First-principles data

SrSc4Cu5 (space group P4/mmm) | r2SCAN | volume of the unit cell (10 atoms): 184.0 Å³
Zr4NiCu (space group P4/mmm) | r2SCAN | volume of the unit cell: 113.4 Å³ | number of formula units Z: 1
RbHgScF6 (space group P312) | SevenNet-l3i5 (machine-learned potential) | conventional cell volume (Z = 1): 181.8 Å³ | volume per atom: 20.20 Å³
HfZrSn2S8 (space group Cm) | r2SCAN+D3(BJ) | unit-cell volume: 550.1 Å³ | number of atoms in the cell: 24
PrPd2Ag7 (space group P4/mmm) | r2SCAN | unit cell volume: 362.4 Å³ | number of formula units Z: 2
GeSiB5 (space group C2/m) | r2SCAN+rVV10 | volume of the unit cell (56 atoms): 600.9 Å³
PtNiGe (space group Pmmn) | MACE-MPA-0 (machine-learned potential) | cell volume V: 85.22 Å³ | number of formula units Z: 2 | volume per atom: 14.20 Å³
Cu4Zn2SiGeS8 (space group C2) | PET-OMAD-S (machine-learned potential) | cell volume: 571.6 Å³ | number of formula units Z: 2 | volume per atom: 17.86 Å³